Calculated properties

formula & space group & expt. & theory & result \\
\hline
Na2O & Fm-3m & heat capacity 69.1 J/(mol K) (298 K), standard entropy 75.06 J/(mol K) (298.15 K) & PET-OMAD-S (machine-learned potential) & lowest optical phonon at the zone centre (negative if imaginary) 237.7 cm⁻¹; mean linear thermal expansion coefficient at 300 K 26.25 10⁻⁶/K; mean Grüneisen parameter at 300 K 1.426; heat capacity at constant pressure at 300 K 69.45 J/(mol K); entropy at 298.15 K 77.07 J/(mol K) \\
Li9Cr2F15 & P-1 & - & harmonic phonons (r2SCAN+U, with PBEsol+U's Born charges) & mean phonon frequency by r2SCAN+U 328 cm⁻¹; top of the phonon spectrum by r2SCAN+U 662 cm⁻¹; zero-point energy by r2SCAN+U 61.1 meV per atom; harmonic heat capacity at 298 K by r2SCAN+U 520 J/(mol K) \\
NaHg2AlBr6 & P1 & - & a learned potential, harmonic, at constant volume, on a structure that the potential relaxed and DFT didn't & harmonic heat capacity at 298 K by a learned potential 238 J/(mol K) \\
LiBH4 & Cc & LiBH4 (Pnma): heat capacity 82.6 J/(mol K) (298 K) & a learned potential, harmonic, at constant volume, on a structure that the potential relaxed and DFT didn't & harmonic heat capacity at 298 K by a learned potential 67.8 J/(mol K) \\